Y3FeO6 in R-3
functional: r2SCAN+U
magnetization M: 0.00 μB per atom

Al3MgEu in #119
functional: HSE06
magnetization M: 1.42 μB per atom